{"formula": "monoclinic AuSrBaO3", "sg": "C2/m, No. 12", "xc": "DFT-r2SCAN", "longitudinal sound speed [km/s]": 4.37, "transverse sound speed [km/s]": 2.32, "mean sound speed [km/s]": 2.59, "Debye temperature [K]": 299, "minimum lattice thermal conductivity [W/(m K)]": 0.75}